compound & symmetry & system & theory & remark & result & measured \\
\hline
tetragonal XeF2 (101) deposited on rhombohedral CaCN2 (01-12), lattice match 2 & - & - & r2SCAN+rVV10 & - & interfacial work of separation 0.408 J m⁻²; shortest film–substrate distance 2.38 Å; dipole-induced potential shift at the interface 0.316 eV & - \\
ZnAl2O4 spinel & Fd-3m & - & DFT (r2SCAN) & the highest polar mode's & TO phonon wavenumber at the Brillouin zone centre 661 1/cm & - \\
Cu4Zn2Si2SeS7 & Pm & - & DFT (r2SCAN) & - & electron band mass 0.24 m₀ & - \\
Zn2SnGeN4 & Pmn21 & - & r2SCAN + SOC & The undoped crystal's own electrons and holes change the coefficient by 10 μV/K or more up to 10¹⁸ per cm³ at 900 K, and the second set's often at heavier doping and lower temperature too. Those values hang on the gap, and on giving electrons and holes the same relaxation time. r2SCAN usually makes a gap too narrow. HSE06 gives these bands a gap of 1.94 eV & intrinsic thermopower at 600 K -670 uV/K; intrinsic thermopower at 900 K -454 uV/K & - \\
Ba2CdTeO6 & R-3 & biaxially strained by +3.6% in the (0001) plane, cell otherwise fixed & DFT (r2SCAN) & - & frequency of the lowest Γ-point optical mode (negative values denote imaginary frequencies) 66.08 1/cm; mean clamped-ion dielectric constant 4.238; long-wavelength index of refraction (isotropic average) 2.059 & - \\
Ca4RhZn & C2/c & - & DFT (r2SCAN) & - & bulk elastic modulus 29 GPa & - \\
Hf2ZrCo2Pd2As4 & Pm & - & DFT (r2SCAN) & - & elastic stiffness constant C44 65.3 GPa; elastic stiffness constant C55 56.7 GPa; elastic stiffness constant C66 67.7 GPa; elastic stiffness constant C15 -5.3 GPa; elastic stiffness constant C25 3.5 GPa; elastic stiffness constant C35 -12.5 GPa & - \\
Ba6Sr2Mg & C2/m & - & DFT (r2SCAN) & - & mean Ba Bader volume 61.0 Å³; mean Sr Bader volume 49.0 Å³; mean Mg Bader volume 65.7 Å³ & - \\
Ba6Bi3O2 & I4/mmm & - & r2SCAN+rVV10 & - & net magnetization 0.0 Bohr magnetons per atom & - \\
Sr2SnBi2 & Cmc21 & - & r2SCAN+rVV10 & - & crystallographic density D_x 6.59 g cm⁻³; E_coh 3.26 eV/atom & - \\
Na2Se2(10-10) slab & P63/mmc & terminated by Na (out of NaSe2) over 2 Se (out of NaSe2) and 2 Na & r2SCAN+rVV10 & - & outward displacement of the outermost Na atoms relative to the slab centre -0.27 Å & - \\
Rb4PbBr6 & R-3c & - & r2SCAN+rVV10 & - & 4p-projected electron count per Rb site in the occupied bands 6.0; occupied Rb 4p band centre relative to the VBM -9.64 eV; 6s-projected electron count per Pb site in the occupied bands 1.9; occupied Pb 6s band centre relative to the VBM -6.25 eV; 6p-projected electron count per Pb site in the occupied bands 1.5; 4p-projected electron count per Br site in the occupied bands 5.6 & - \\
C16H20CoMo6N6O22 & P-1 & - & r2SCAN+rVV10 shifted to the HSE06 gap & - & zero-frequency electronic refractive index 1.98; high-frequency dielectric constant 3.92; n(589 nm) 2.04; birefringence Δn at long wavelengths 0.273; birefringence value (Δn) at λ = 589 nm 0.317; Abbe number 19 & - \\
V5Mn7Fe4 & P-43m & - & DFT (r2SCAN) & - & mean atomic volume 13 A^3/atom & - \\
Zr2SeS3 & Pmn21 & - & r2SCAN + SOC & The undoped crystal's own electrons and holes change the coefficient by 10 μV/K or more up to 10¹⁸ per cm³ at 900 K, and the second set's often at heavier doping and lower temperature too. Those values hang on the gap, and on giving electrons and holes the same relaxation time. r2SCAN usually makes a gap too narrow. HSE06 gives these bands a gap of 1.45 eV & Seebeck coefficient S_a of the undoped material at 600 K -122 uV/K; Seebeck coefficient S_a of the undoped material at 900 K -134 uV/K; intrinsic Seebeck coefficient along the b axis at 600 K -417 uV/K; intrinsic Seebeck coefficient along the b axis at 900 K -268 uV/K; undoped thermopower at 600 K with ∇T along c 1032 uV/K; undoped thermopower at 900 K with ∇T along c 720 uV/K & - \\
C8H6Br2HgN4 & P21/c & mobile holes (h⁺) & r2SCAN + SOC & - & Seebeck coefficient S at T = 600 K and doping concentration 1e+18 cm⁻³ 692 uV/K; Seebeck coefficient S at T = 600 K and doping concentration 1e+19 cm⁻³ 495 uV/K; Seebeck coefficient S at T = 600 K and doping concentration 1e+20 cm⁻³ 303 uV/K; Seebeck coefficient S at T = 600 K and doping concentration 1e+21 cm⁻³ 138 uV/K & - \\
PbPmInBr6 & P-31c & - & r2SCAN+rVV10 & - & mean Bader charge on lead atoms 1.21 e; mean Bader charge on promethium atoms 2.03 e; mean Bader charge on indium atoms 0.78 e; mean Bader charge on bromine atoms -0.67 e & - \\
NiGe4 & P3121 & - & PBEsol+DMFT & - & largest lasting magnetic moment of any d shell in the paramagnetic regime 0.051 μ_B; maximum instantaneous local moment of a d shell 1.001 μ_B; ratio of the quasiparticle effective mass to the band mass 1.068 & - \\
SrGa2P2 & P2/m & - & DFT (r2SCAN) & - & elastic stiffness constant C11 115 GPa; elastic stiffness constant C12 50.0 GPa; elastic stiffness constant C13 25.8 GPa; elastic stiffness constant C22 139 GPa; elastic stiffness constant C23 13.5 GPa; elastic stiffness constant C33 149 GPa & - \\
C17H20AlNS & P-1 & - & hybrid DFT (HSE06) & - & calculated bandgap 3.5 eV & - \\
Hg3CdS4 & I-42m & - & r2SCAN+rVV10 & - & m_h* (ab plane) 0.76 m₀; c-axis hole effective mass 0.76 m₀ & - \\
cubic VN (100) deposited on monoclinic Sc2Si2O7 (010) & - & - & r2SCAN+rVV10 & this method failed a lab check: work of separation & interfacial work of separation 1.16 J m⁻² & - \\
C6H16Cl4MnN2 & P21/m & - & r2SCAN+rVV10 & - & mean N Bader volume 8.5 Å³; mean H Bader volume 5.1 Å³; mean Mn Bader volume 13.1 Å³; mean C Bader volume 8.3 Å³; mean Cl Bader volume 32.0 Å³ & - \\
VWCoIr & Pmmm & - & DFT (r2SCAN) & - & log-log slope of magnetic moment versus volume 4.94; modulus of hydrostatic compression 271 GPa & - \\
α-quartz GeO2 & P3121 & yttrium–vacancy defect pair (Y_Ge–Va_O) & hybrid DFT (HSE06) & a lower state of Y_Ge–v_O(+2) may be missing & net magnetic moment of the defect with charge +2 1 μ_B & - \\
TiCoNiCu & P4mm & - & DFT (PBEsol) & without LO-TO splitting & top zone-centre optical mode 283 1/cm & - \\
TiSnTe4 & P3m1 & biaxially strained by -0.75% in the (0001) plane & DFT-LDA & - & D(E) averaged from about 0.2 eV below to about 0.2 eV above E_F 0.621 states/eV per atom; strain energy per atom 0.934 meV atom⁻¹; average in-plane stress (tensile positive) -0.554 GPa & - \\
BaSrMnWO6 & F-43m & - & r2SCAN+U shifted to the HSE06 gap & - & photon energy at which the direct absorption coefficient reaches 10 μm⁻¹ 4.65 eV; absorption coefficient at 589 nm from direct transitions 0.00 per μm; photovoltaic efficiency limit of a 0.5 μm film from direct optical transitions 2.5 % & - \\
Tl3Tm3US8 & R-3m & - & r2SCAN+rVV10 & 4f levels left out & distance to the convex hull 25 meV atom⁻¹; crystallographic density D_x 6.68 g cm⁻³; M_tot (excl. 4f) 0.00 μB per formula unit & - \\
ZnO(11-20) slab & P63mc & terminated by ZnO over ZnO, from the bulk band edges & DFT (r2SCAN) & - & E_vac − E_VBM 6.1 eV & ZnO (zincite, P63mc): surface ionisation energy = 7.8 eV (film, nanostructure, nanocrystalline coating, surface not cleaned in vacuum, XPS valence band edge) \\
Na5NpS5 & C2/m & - & r2SCAN shifted to the HSE06 gap & - & 589 nm refractive index along an indicatrix axis inclined at 24° to a 2.67; refractive index for 589 nm light polarised at an angle of 19° to the b-axis 2.72; refractive index at 589 nm at 39° to the c axis 2.88 & - \\
Cs6GaSb3 & P21/m & - & r2SCAN+rVV10 & - & electron effective mass at 3° from the normal to the bc plane 0.33 m₀; m_e* at 3° from c 0.34 m₀; electron effective mass m_e* along the b direction 1.6 m₀ & - \\